CaBiSbO6 (P-31c)
functional: DFT-r2SCAN
oxygen electric field gradient (V_zz): -10.2 ×10²¹ V/m²
asymmetry parameter of the electric field gradient at O: 0.73
modulus of the oxygen nuclear quadrupole coupling e²Qq/h: 6.30 MHz
highest O NQR frequency: 1.74 MHz

monoclinic La2TiRuO6 (P2_1/c)
functional: DFT-r2SCAN
rigidity modulus: 63.4 GPa
Young's modulus (Y): 171 GPa

monoclinic ordered Ba0.5Ca0.5N2 (C2), ε_biax = -3% in the (001) plane
functional: DFT-r2SCAN
lattice constant a: 6.474 Å
b-axis lattice constant: 4.048 Å
c: 7.083 Å
ρ_calc: 4.295 g/cc
mean distance to the closest neighbouring atom: 1.636 Å
distance from calcium to the closest atom in its first coordination shell: 2.321 Å

monoclinic Mg17RhAl11 (Cm)
functional: DFT-r2SCAN
avg. Bader vol. (Mg): 7.9 Å^3
avg. Bader vol. (Rh): 47.3 Å^3
avg. Bader vol. (Al): 34.3 Å^3